With MS-B86bl, we obtain for γ′-Co3Ti ((110)-plane biaxial strain: -1.2%) (remark: doubtful) a net magnetization of 0.70 μB per atom.
Calculations on PdGeF6 (#148) with r2SCAN meta-GGA yield a TN of 8.2 K, a mean-field critical temperature of 11 K, a paramagnetic Curie–Weiss temperature of -9.2 K, a spin wave (SW) bandwidth WSW of 3.1 meV, a largest spin-wave velocity of 1.8 km s⁻¹ and a slowest magnon speed of 0.88 km s⁻¹.
With r2SCAN meta-GGA, we obtain for VPdS2 (#187) a compression modulus of 118 GPa.
With r²SCAN+rVV10, we obtain for AgSc2Si2 (#127) a compression modulus of 107 GPa.
With r2SCAN meta-GGA, we obtain for wurtzite-stannite MnCu2GeSe4 an average frequency weighted by the Cu partial VDOS of 119 cm^-1, an average frequency weighted by the Mn partial VDOS of 155 cm^-1, an average frequency weighted by the Ge partial VDOS of 191 cm^-1 and an average frequency weighted by the Se partial VDOS of 154 cm^-1.
Calculations on V4InCuS8 (#119) with r2SCAN meta-GGA yield an E above hull of 0.0 meV atom⁻¹, a cohesive energy of 4.55 eV/atom and a mass density of 4.12 g cm⁻³.
Calculations on Ti5Mn4Rh (P4/mmm) with r2SCAN meta-GGA yield a mean Bader basin volume V_Bader of Ti of 10.1 Å³, a mean Bader basin volume V_Bader of Mn of 16.8 Å³ and a mean Bader basin volume V_Bader of Rh of 19.8 Å³.
With r2SCAN meta-GGA, we obtain for AlZnCe3S7 (#173) a zz component of the Zn electric-field-gradient tensor in its principal axis system of 16.1 ×10²¹ V/m², a Zn-site field-gradient asymmetry parameter of 0.00, a size of the Zn NMR quadrupolar coupling CQ of 47.6 MHz, a highest-frequency Zn NQR line of 14.3 MHz, a zz component of the Al electric-field-gradient tensor in its principal axis system of -0.37 ×10²¹ V/m² and an Al-site field-gradient asymmetry parameter of 0.00.